* CsTlCu2O2 [#81], temperature: 300: Boltzmann equation in r²SCAN+U mean phonon Γ/ω at 300 K (r2SCAN+U BTE) 8.00 %